Calculated properties

When Ag substituting for Au (next to 8 Au and 4 Nb) in NbAu3 (P4/mmm) (1 in 24) is calculated with r²SCAN+SOC (remark: doubtful: it includes the strain energy of another functional's geometry), the substitution energy is 0.42 eV.
We ran DFT (PBEsol) on MgBaPO4F (No. 15) and found that its mean electron effective mass is 0.45 m_e.